{"formula": "YLa2Cs3Se6", "sg": "No. 12", "xc": "r²SCAN+rVV10", "mean Bader basin volume (Cs) [Å³]": 38.4, "mean Bader basin volume (La) [Å³]": 22.4, "mean Bader basin volume (Y) [Å³]": 15.8, "mean Bader basin volume (Se) [Å³]": 39.6}